Simulation summary

[r2SCAN with HSE06 band edges] Bi3In5S12 in C2/m, interstitial In, in the growth that favours it most (remark: further charges may be stable): E_f(q = +3, E_F = E_VBM) = -3.29 eV, E_f(q = +2, E_F = E_VBM) = -2.07 eV, E_f(q = +1, E_F = E_VBM) = -0.95 eV
[r2SCAN+rVV10] triclinic C3H10CuO8 in P-1, triclinic: total magnetic moment per atom = 0.05 μ_B/atom
[r2SCAN+rVV10] In2GeTe in I-42d, (101) surface, ending in half a plane of Te over In, from the bulk band edges: surface ionization potential (IP) = 5.14 eV
[r2SCAN + SOC] cubic intermetallic TiCoBi in F-43m, cubic, hole transport (remark: The undoped crystal's own electrons and holes change the coefficient by 10 μV/K or more up to 10¹⁹ per cm³ at 900 K, and the second set's often at heavier doping and lower temperature too. Those values hang on the gap, and on giving electrons and holes the same relaxation time. HSE06 gives these bands a gap of 1.10 eV): thermoelectric power (TEP) at 600 K with doping of 1e+18 per cubic centimetre = 764 μV K⁻¹, thermoelectric power (TEP) at 600 K with doping of 1e+19 per cubic centimetre = 569 μV K⁻¹, thermoelectric power (TEP) at 600 K with doping of 1e+20 per cubic centimetre = 375 μV K⁻¹, thermoelectric power (TEP) at 600 K with doping of 1e+21 per cubic centimetre = 206 μV K⁻¹
[rVV10] InSiS3 in P-31m: hole eff. mass (directional harmonic avg.) = 1.294 m_0, polycrystalline shear modulus in the Voigt-Reuss-Hill approximation = 18.28 GPa, VRH Young's modulus = 46.90 GPa, second-order elastic constant C11 = 112.3 GPa, second-order elastic constant C12 = 36.25 GPa
[r²SCAN] scolecite (CaAl2Si3O10·3H2O): m_e* (16° from a*) = 0.51 m_0, effective mass of electrons in the plane perpendicular to that direction = 0.52 m_0
[r²SCAN] orthorhombic intermetallic Sc2TiNi2 in Immm, orthorhombic: unscreened Drude plasma frequency ħω_p = 3.04 eV, minimum Drude plasma frequency over polarization directions = 2.94 eV, lowest bulk plasmon energy = 14.11 eV, plasmonic figure of merit −ε′/ε″ at 633 nm = 0.33, solar-weighted absorptance of an optically thick sample = 40 %, daylight transmission at 10 nm thickness = 29 %
[LDA] CuCo2Ni in I-4m2: lowest Γ-point phonon frequency excluding acoustic modes (imaginary reported as negative) = 199.3 cm^-1
[r²SCAN] MnPt5 in Cmmm: cell volume per atom = 15.1 A^3/atom
[HSE06, as a correction to r2SCAN+rVV10] orthorhombic Cs2Zn3SnP4 (cesium zinc tin phosphide) in Ibam, orthorhombic, (120)-oriented surface, against: CdTe: surface ionisation potential at the HSE06 level = 4.23 eV, surface electron affinity (EA) from the HSE06 hybrid functional = 3.28 eV
[PBEsol] tetragonal AgHg2AlS4 (silver mercury aluminum sulfide) in I-42m, tetragonal: E_f = -0.48 eV atom⁻¹
[HSE06] trigonal PtBaTeO6 in P312, trigonal: total magnetic moment per atom = 0.00 μ_B/atom
[r2SCAN+rVV10] tetragonal La5InSe4 (lanthanum indium selenide) in I4/m, tetragonal: second-order elastic constant C16 = 24.9 GPa
[PBEsol] CaMgS2 in P4/mmm, +2.4% biaxial strain in the (001) plane: strain energy = 10.59 meV per atom, average in-plane normal stress (+ tensile, − compressive) = 3.320 GPa
[r²SCAN] orthorhombic Sn2Al2GaRhSc3 in Amm2, orthorhombic: modulus of rigidity (G) = 60.5 GPa, E = 149 GPa, Poisson ratio = 0.23, D_calc = 5.70 g/cm³, hydrostatic bulk modulus = 92.8 GPa, universal anisotropy index A^U = 0.20
[r²SCAN] tetragonal intermetallic RhZn2In in I-4m2, tetragonal: position of the reflectivity dip = 580 nm, reflectivity at the dip wavelength = 47 %
[r²SCAN] orthorhombic intermetallic HfCoNiCu in Pmmm, orthorhombic: EFG tensor eigenvalue V_zz for Hf = -1.77 ×10²¹ V/m², η of the EFG at Hf = 0.13, absolute value of the nuclear quadrupole coupling constant of hafnium = 144 MHz, maximum hafnium nuclear quadrupole resonance (NQR) frequency = 30.9 MHz, EFG tensor eigenvalue V_zz for Co = -4.04 ×10²¹ V/m², η of the EFG at Co = 0.04
[HSE06] monoclinic ScP3O9 in Cc, monoclinic: calculated smallest direct band-gap energy E_g,dir = 7.51 eV
[r²SCAN] tetragonal intermetallic Ti8RhCu3 in P4/mmm, tetragonal: second-order elastic constant C11 = 242 GPa, second-order elastic constant C12 = 80.5 GPa, second-order elastic constant C13 = 116 GPa, second-order elastic constant C33 = 176 GPa, second-order elastic constant C44 = 90.7 GPa, second-order elastic constant C66 = 55.0 GPa
[PBEsol] tetragonal intermetallic SrMg2La in P4/mmm, tetragonal (remark: without LO-TO splitting): highest optical phonon frequency at Γ = 187 cm^-1
[r²SCAN] tetragonal Mg2CoGaGe2 (magnesium cobalt gallium germanide) in P-4m2, tetragonal, (112)-oriented surface, without spin polarization: surface energy = 0.86 J/m²
[r²SCAN] CuCrVS4 in Imma: average Bader volume of Cu = 13.2 Å^3, average Bader volume of Cr = 9.6 Å^3, average Bader volume of V = 9.2 Å^3, average Bader volume of S = 21.9 Å^3
[r²SCAN] rhombohedral intermetallic LaNi2Zn in R-3m, rhombohedral: Fermi-level DOS projected onto La 5d orbitals (per eV per La atom) = 0.58, Fermi-level DOS projected onto La 4f orbitals (per eV per La atom) = 0.058, Fermi-level DOS projected onto Ni 3d orbitals (per eV per Ni atom) = 0.45, Fermi-level DOS projected onto Zn 3d orbitals (per eV per Zn atom) = 0.020
[r²SCAN] cubic intermetallic FrAu in Pm-3m, cubic: electron effective mass for density of states calculations = 0.51 m_0, N_c at 300 K = 9.1e+18 per cm³, energy offset of the second conduction band from the first = 3.36 eV, m_h* = 0.28 m_0, effective hole mass for density of states calculations = 0.27 m_0, valence-band effective DOS at 300 K = 3.4e+18 per cm³
[r²SCAN] tetragonal Rb2BaPt2C8N8 in P4/mmm, tetragonal: total magnetic moment per atom = 0.00 μ_B/atom
[r2SCAN+rVV10] Sn3Ge2Te6 in R-3m: position of the reflectivity dip = 450 nm, reflectivity at the dip wavelength = 61 %
[r²SCAN] orthorhombic intermetallic CaMg7Al5 in Imm2, orthorhombic: Al 3p electron count per atom (filled states) = 3.0, occupied Al 3p band center relative to the Fermi level = -3.14 eV
[HSE06 + SOC] orthorhombic CdCu2GeTe2S2 in Fmm2, orthorhombic, conduction electrons: thermoelectric power (TEP) at 900 K with doping of 1e+18 per cubic centimetre = -392 μV K⁻¹, thermoelectric power (TEP) at 900 K with doping of 1e+19 per cubic centimetre = -310 μV K⁻¹, thermoelectric power (TEP) at 900 K with doping of 1e+20 per cubic centimetre = -143 μV K⁻¹
[r2SCAN+rVV10] I41md TaAs(001) on Fd-3m MgCu2(100): shortest distance across the interface = 2.63 Å
[r2SCAN with HSE06 band edges] hexagonal Sr3BO3P in P63/mmc, hexagonal, V_{P} defect, defect formation energy minimized over growth conditions: E_f(q = +2, E_F = E_VBM) = -1.13 eV, E_f(q = +1, E_F = E_VBM) = -0.17 eV, E_f(q = 0, E_F = E_VBM) = 2.42 eV, E_f(q = -1, E_F = E_VBM) = 5.72 eV
[r2SCANh] Zn2In2S2Se3 in P-3m1: calculated direct gap E_g,dir = 1.223 eV
[r2SCAN + SOC] rhombohedral CaGeB2O6 in R-3, rhombohedral, conduction electrons: thermoelectric power (TEP) at 300 K with doping of 1e+18 per cubic centimetre = -562 μV K⁻¹, thermoelectric power (TEP) at 300 K with doping of 1e+19 per cubic centimetre = -366 μV K⁻¹, thermoelectric power (TEP) at 300 K with doping of 1e+20 per cubic centimetre = -186 μV K⁻¹, thermoelectric power (TEP) at 300 K with doping of 1e+21 per cubic centimetre = -50 μV K⁻¹